{"formula": "filled skutterudite Ir4BaAs12", "xc": "DFT (r2SCAN)", "closest Ir–As contact distance [Å]": 2.49, "closest Ba–As contact distance [Å]": 3.30}
{"formula": "CuSbS", "sg": "Pnma", "xc": "DFT (r2SCAN)", "volume per atom [Å³ per atom]": 22}
{"formula": "Sn2Ti3O10", "sg": "Cmm2", "case": "electron carriers", "xc": "r²SCAN + spin-orbit coupling", "Seebeck coefficient at 600 K and a carrier concentration of 1e+18 cm⁻³ [μV/K]": -615, "Seebeck coefficient at 600 K and a carrier concentration of 1e+19 cm⁻³ [μV/K]": -418, "Seebeck coefficient at 600 K and a carrier concentration of 1e+20 cm⁻³ [μV/K]": -228, "Seebeck coefficient at 600 K and a carrier concentration of 1e+21 cm⁻³ [μV/K]": -92}
{"formula": "RuRhSr2O6", "sg": "R-3", "xc": "DFT (r2SCAN)", "remark": "without LO-TO splitting", "highest Γ-point phonon frequency [cm-1]": 704}